Ga3V12As in Pmmm by DFT (r2SCAN) → DOS at the Fermi level 1.24 per eV per atom
Ca2Ag5 in Ibam by DFT (r2SCAN) → average QTAIM charge of Ca 1.38 e, average QTAIM charge of Ag -0.55 e
Zn5MgS3Te3 in P3m1 by PET-OMAD-S+D3(BJ) (machine-learned potential) (remark: without LO-TO splitting) → highest-frequency Γ mode without LO–TO splitting 374 cm⁻¹
CaSr4Ba7(310) surface in C2/m, CaSr4Ba7-terminated, with CaSr4Ba7 beneath by DFT (r2SCAN) → isotropic surface stress f (tensile positive) 0.0 N/m
Ni2Gd2O5(111) surface in P4/mmm by r2SCAN+U (remark: perhaps lowered by a distortion) → surface energy 0.65 J/m2
OsHBr6 in C2/m, external pressure of 4 GPa by DFT (LDA) → magnetic moment 0.00 μB per atom
Nb2SnO6 in R3 by DFT (r2SCAN) → ΔE_hull 29 meV atom⁻¹, atomisation energy per atom 6.24 eV per atom, calculated density 5.31 g cm⁻³, E_form (SOC) -2.555 eV per atom
Sr2GeS4 in Pnma by hybrid DFT (HSE06) → calculated minimum vertical gap between the valence and conduction bands 3.31 eV, calculated electronic band gap Eg with SOC included 3.30 eV
PrAu3Al7 in R-3c by DFT (r2SCAN) → plasma frequency 3.6 eV, root-mean-square Fermi velocity 0.72 ×10⁶ m/s, spin-summed Fermi-level DOS 0.18 per eV per atom, electron-phonon coupling parameter λep 0.19, electron–phonon transport coupling constant λtr 0.20, energy below which phonons contribute 50% of the transport coupling constant λtr 18 meV
In3Hg2Na3Te8 in P-4 by AM05 → harmonic average of the effective mass of holes over crystal directions 0.312 m_e
AgCu2YP2 in P-3m1 by DFT (r2SCAN) → average QTAIM charge of Y 1.80 e, average QTAIM charge of Cu 0.11 e, average QTAIM charge of Ag 0.23 e, average QTAIM charge of P -1.13 e
Eu2MgB2O6 in C2/m by r2SCAN shifted to the HSE06 gap → calculated absorption onset relative to the band gap 0.17 eV, optical absorption edge at 10 μm⁻¹ (direct transitions only) 3.42 eV, direct contribution to the absorption coefficient at 589 nm 0.00 per μm, limiting efficiency of a 0.5-micrometre-thick solar cell based on the direct absorption spectrum 7.3 %
Mo2MgO7 in P2_1/c by an optimally tuned hybrid (PBE-based) → tuned short-range Hartree–Fock exchange fraction 24.4 %, spread of the Wannier function used for tuning 1.02 Å²
Mo3W2V2 in C2/m by DFT (r2SCAN) → average volume per atom 15.1 Å³ per atom
AgLa5S8 in I-4, n-type conduction by HSE06 with spin–orbit coupling → Seebeck coefficient (1e+18 cm⁻³ doping, 900 K) -621 uV/K, Seebeck coefficient (1e+19 cm⁻³ doping, 900 K) -424 uV/K, Seebeck coefficient (1e+20 cm⁻³ doping, 900 K) -237 uV/K, Seebeck coefficient (1e+21 cm⁻³ doping, 900 K) -108 uV/K
CrFeLaCaO6 in Pc by DFT (r2SCAN) → magnetic moment 0.00 μB per atom